Simulation summary

PBEsol+SOC gives HfNbMn2 (P4/mmm) a total magnetic moment per formula unit of 0.43 μB.

OFR2 predicts that K2FeRuO6 (R3m) (remark: another spin order may be lower) has a total magnetic moment per formula unit of 1.63 μB.

LDA predicts that trigonal MnNiSeTe (P3m1, No. 156) (remark: another spin order may be lower) has a total magnetic moment per formula unit of 3.28 μB.

r2SCAN predicts that Fe2Ni5Rh5 (C2/m) has a total magnetic moment per formula unit of 14.57 μB.

r²SCAN+rVV10 predicts that tetragonal Sr$_2$NiBON (P4/nmm, No. 129) has a total magnetic moment per formula unit of 0.00 μB.

r2SCAN predicts that tetragonal NaPt$_6$Zn$_4$In (P4/mmm, No. 123) has a total magnetic moment per formula unit of 0.00 μB.

PBE gives tetragonal HfCoNiSi$_2$ (I$\bar{4}$m2, No. 119) (remark: other calculations of this phase find no net moment) a total magnetic moment per formula unit of 0.74 μB.

r2SCAN gives hexagonal TaOsIrSi (P6$_3$mc, No. 186) a total magnetic moment per formula unit of 0.00 μB.

PBEsol gives BaFe2SnO6 (R3) a total magnetic moment per formula unit of 0.00 μB.

HSE06+D3 gives Sc2TeSe2 (Fddd) a total magnetic moment per formula unit of 0.00 μB.

r2SCAN gives ScPtGe (Pnma) a total magnetic moment per formula unit of 0.00 μB.

r2SCAN predicts that cubic PuNH (F$\bar{4}$3m, No. 216) has a total magnetic moment per formula unit of 4.00 μB.

PBEsol gives trigonal AcRuCoO$_6$ (P312, No. 149) a total magnetic moment per formula unit of 1.93 μB.

r2SCAN gives zeta-phase Ta$_4$C$_3$ a total magnetic moment per formula unit of 0.00 μB.

PBEsol gives Fe5CoPd3Pt (Pmm2) (remark: another spin order may be lower) a total magnetic moment per formula unit of 17.13 μB.

r²SCAN+rVV10 gives triclinic BiGaO$_2$ (P1, No. 1) a total magnetic moment per formula unit of 0.00 μB.

r2SCAN gives YMn₂Si₂ (#139) a total magnetic moment per formula unit of 0.00 μB.

r2SCAN gives K2In2RuO6 (C2/m) a total magnetic moment per formula unit of 2.00 μB.

PBEsol predicts that CaMn2NAs (Cmcm) (remark: not the ground state) has a total magnetic moment per formula unit of 2.25 μB.

r2SCAN predicts that Li32RuTa31O64 (Amm2) (remark: the magnetic order is undecided) has a total magnetic moment per formula unit of 3.00 μB.

r²SCAN+U+rVV10 predicts that MoCl5 (Pnna) has a total magnetic moment per formula unit of 0.00 μB.

HSE06 predicts that tetragonal Co$_4$Fe$_3$Ni (P$\bar{4}$m2, No. 115) (remark: another spin order may be lower) has a total magnetic moment per formula unit of 17.09 μB.

PBE gives Co3Fe3P4 (Pmm2) (remark: another spin order may be lower) a total magnetic moment per formula unit of 4.3 μB.

HISS gives tetragonal Mn$_3$Co$_4$Ge (I4/mmm, No. 139) a total magnetic moment per formula unit of 20.29 μB.